Calculated properties

C19H15O2P (P-1, triclinic) by r²SCAN+rVV10 -> energy offset between the first and second valence bands 0.01 eV
L12 CrPd3 (Pm-3m), -1.5% uniaxial strain along [001], other dimensions held by PBEsol+DMFT -> highest long-lived on-site d-electron moment in the paramagnetic (PM) phase 4.239 Bohr magnetons, largest equal-time local magnetic moment of any d shell 4.343 Bohr magnetons
Ba4GaTaO8 (Cmmm, orthorhombic) by r²SCAN -> static dielectric constant 25
Hf4InGaC2 (P-6m2, hexagonal) by r²SCAN -> electronic density of states at the Fermi level N(EF) 0.24 per eV per atom
NaLiGe2Cl6 (R3, rhombohedral) by HSE06 -> computed min. direct gap 4.65 eV, bandgap calculated with spin–orbit coupling (SOC) 4.57 eV
Cs2MgGeTe4 (Fddd, orthorhombic) by r²SCAN+rVV10 -> magnetic moment per atom 0.0 μB/atom
V2Ru3As2 (R3m) by HSE06 -> computed min. direct gap 0.79 eV
Zr3NiIr2Zn2Ga (Amm2, orthorhombic) by r²SCAN -> electronic density of states at the Fermi level N(EF) 0.64 per eV per atom
Ba8Fe8O21 (P1) by r²SCAN+U -> energy above the convex hull 22 meV/atom, density 5.87 g/cm^3
W3Te2S4 (P1, triclinic) by LAK (remark: doubtful: it includes the strain energy of another functional's geometry) -> energy relative to the composition-weighted average of WS2 and WTe2 in their R3m forms 13.25 meV/atom
CaZn(AsO4)(OH) (P212121), holes by HSE06 with spin–orbit coupling -> Seebeck coefficient at 600 K and a carrier concentration of 1e+18 cm⁻³ 753 μV/K, Seebeck coefficient at 600 K and a carrier concentration of 1e+19 cm⁻³ 554 μV/K, Seebeck coefficient at 600 K and a carrier concentration of 1e+20 cm⁻³ 356 μV/K, Seebeck coefficient at 600 K and a carrier concentration of 1e+21 cm⁻³ 155 μV/K
BeZnGe2As4 (I-4), Be 1s core level by HSE06 -> VBM-referenced binding energy (BE) 111.74 eV
BiOCl on GaTe by r²SCAN+rVV10 with HSE06 band edges (remark: this method failed a lab check: barrier for holes) -> valence band offset ΔEv (positive if lower in BiOCl) 2.56 eV
SrMoF5 (C2/c, monoclinic) by r²SCAN+U -> absolute value of the nuclear quadrupole coupling constant of molybdenum 4.53 MHz, highest ν_NQR(Mo) 1.22 MHz
Al3BC3 (P6_3cm, hexagonal) by r²SCAN -> formation energy from the elements -0.2 eV/atom
FePd2 (P-3m1, trigonal) by r²SCAN -> volume scaling exponent of the magnetic moment 0.31, bulk modulus B 174 GPa
Na4LiV2MnH12 (P4/mmm, tetragonal) by r²SCAN+rVV10 -> density 2.19 g/cm^3, cohesive energy 2.60 eV/atom, DOS at EF 0.291 per eV per atom
Sr2MgCl6 (P-3, trigonal) by r²SCAN+rVV10 -> computed E_gap 5.9 eV
CdSiAs2 (I-42d), on the lattice of ZnSiAs2 by LDA -> computed E_gap 1.2 eV; vs experimental value: unstrained CdSiAs2 (chalcopyrite, I-42d): band gap = 1.6 eV (298 K)
MgZr4C2Bi (P-6m2, hexagonal) by r²SCAN -> Drude plasma frequency 4.16 eV, root-mean-square Fermi velocity 4.90 ×10⁵ m/s, product of electrical resistivity ρ and carrier mean free path λ 15.8 ×10⁻¹⁶ Ω m², ωp,min 1.67 eV, largest intraband plasma frequency 4.95 eV, product of bulk resistivity and mean free path (ρ0λ) along the optimal axis 11.5 ×10⁻¹⁶ Ω m²
ε-Hf3N2 by r²SCAN -> computed E_gap 0.0 eV
TaMo (Pm-3m) by a learned potential -> lowest two-atom swap energy from a machine-learned potential (MLIP-relaxed cells, no DFT relaxation) 0.49 eV, energy above the parent crystal of the most favorable other chemical ordering, from a machine-learning interatomic potential in cells optimized by it and not by DFT (smallest cells, or any if clearly below the parent) 13 meV/atom
bismuth pyrotitanate (Bi2Ti2O7) (Cc, monoclinic) by r²SCANh -> static dielectric constant 119; vs experimental value: Bi2Ti2O7 (Fd-3m): static permittivity = 104
LaRuMnSi2 (I-4m2, tetragonal) by r²SCAN -> magnetic moment per atom 0.5 μB/atom
ilmenite-type zinc metagermanate, self-trapped electron polaron by r²SCAN (remark: no self-trapped carrier was found) -> polaron binding energy 0.00 eV
CsNaH2I4 (I422, tetragonal) by r²SCAN -> density 3.673 g/cm^3, mean distance to the closest neighbouring atom 2.383 Å, cell parameter a 8.176 Å, length of lattice vector c 9.003 Å, mean Na-site bond distance (CN = 8) 3.792 Å
KCuHfS3 (Cmcm) by HSE06 with spin–orbit coupling -> intrinsic S at T = 900 K (DOS scattering model) 339 μV/K
a-Ga30Si11Te59 by r²SCAN+rVV10 (remark: a learned potential made the glass; this method failed its lab check; its conductivities tend to be low) -> Allen-Feldman thermal conductivity at 600 K 0.143 W m-1 K-1
monoclinic Cu2SiS3 (Cc, monoclinic), +3.6% [001] uniaxial strain by PET-MAD-S 1.6 (machine-learned potential) -> mean atomic volume 18 A^3/atom
Pd2FeAu (P4/mmm, tetragonal) by MN15-L -> magnetic moment per atom 1.0 μB/atom
HoPt2In (P6_3/mmc, hexagonal) by r²SCAN -> average atomic basin volume of holmium from Bader analysis 15.3 Å3, average atomic basin volume of platinum from Bader analysis 23.3 Å3, average atomic basin volume of indium from Bader analysis 17.7 Å3
C10H14B2CdCl4N2O4 (P-1) by r²SCAN+rVV10 -> elastic constant C45 10.7 GPa, elastic constant C46 -5.8 GPa, elastic constant C56 -3.1 GPa